Calculated properties

Within SevenNet-0 (machine-learned potential), LiAlTi2O6 [Pmm2] is found to have a unit cell volume (10 atoms) of 134.4 Å³.
Within r2SCAN, orthorhombic ThPN3 [Cmcm, #63] is found to have a volume of the conventional unit cell (Z = 12) of 833.4 Å³ and a volume per atom of 13.89 Å³.